DFT results

When tetragonal perovskite O<sub>3</sub>SnTi is calculated with PBEsol, the relative permittivity ε<sub>r</sub> (electronic contribution, averaged over directions) is 7.109 and the polarization-averaged long-wavelength refractive index is 2.666.
We ran r²SCAN on CaZnNp2O8 (Cmmm) and found that its cell volume per atom is 13.4 Å^3/atom.
We ran r2SCAN+DMFT at 600 K with a fixed double counting, paramagnetic on Co3Al2B2 (Cmmm) and found that its PM-state E<sub>gap</sub> (DMFT) is 0.0 eV, its m*/m<sub>band</sub> (DMFT) is 1.35, its Sommerfeld coefficient γ per formula unit from DMFT is 13.2 mJ/(mol K²), its instantaneous local moment (DFT+DMFT) is 1.36 μ_B and its local magnetic moment at long times in dynamical mean-field theory is 0.20 μ_B.
When intermetallic Ca<sub>5</sub>ZnIn<sub>4</sub> (P4/mmm) is calculated with r²SCAN, the unscreened Drude plasma frequency ħω_p is 5.83 eV, the smallest principal Drude plasma energy ħω_p is 5.31 eV, the lowest plasmon frequency is 11.43 eV, the negative of the ratio of the real to the imaginary part of the permittivity at 633 nm is 0.67, the percentage of solar radiation absorbed by an opaque slab is 32 % and the visible light transmittance of a 10 nm film is 36 %.
When potassium zinc platinum oxide (K<sub>3</sub>Zn<sub>2</sub>PtO<sub>6</sub>) (C2/m) is calculated with HSE06, the highest Pt on-site moment magnitude within atom-centered spheres is 0.33 μ_B and the highest O on-site moment magnitude within atom-centered spheres is 0.10 μ_B.
When a tantalum monovacancy in tantalum vanadium oxide (TaVO<sub>5</sub>) (P2<sub>1</sub>/c) (Wyckoff position 4e at (0.44, 0.75, 0.8)) is calculated with r2SCAN with HSE06 band edges (remark: further charges may be stable), the ε(+3/-1) − E<sub>v</sub> is 1.48 eV, the E<sub>c</sub> − ε(+3/-1) is 2.12 eV, the ε(-1/-5) − E<sub>v</sub> is 2.36 eV and the E<sub>c</sub> − ε(-1/-5) is 1.24 eV.
We ran r²SCAN on ClHg<sub>2</sub>O (C2/c) (at 300 kelvin) and found that its frequency below which phonons contribute 50% of κ<sub>L</sub> in 100 nm grains is 30 cm^-1 and its frequency below which phonons contribute 90% of κ<sub>L</sub> in 100 nm grains is 133 cm^-1.
When P21/c XeF4(10-2) on F-43m GaAs(110) is calculated with r2SCAN+rVV10, the work of separation per unit area is 2.44 J m-2, the shortest distance across the interface is 1.76 Å and the potential step due to the interface dipole is 1.69 eV.
When calcium bismuth iodide (Ca<sub>3</sub>BiI<sub>3</sub>) (Pm-3m) is calculated with r2SCAN+rVV10, the cell volume per atom is 36.8 Å^3/atom.
We ran HSE06 on intermetallic TiRu<sub>5</sub> (Cmmm) and found that its cell volume per atom is 13.8 Å^3/atom.
When MnO<sub>2</sub>Sr<sub>2</sub>Te<sub>2</sub>Zn (Cm) is calculated with HSE06, the maximum zone-centre phonon frequency ω<sub>max</sub> of the modelled cell is 600.5 cm^-1 and the highest spin moment of any atom is 3.997 μ_B.
When potassium lithium thallium bromide (KLiTlBr<sub>3</sub>) (P2<sub>1</sub>/m) is calculated with r2SCAN+rVV10, the electron effective mass in a direction tilted 4 degrees from the perpendicular to the ab plane is 0.57 m_0, the electron effective mass along b is 1.0 m_0 and the electron effective mass m<sub>e</sub>* at 4° from a is 5.4 m_0.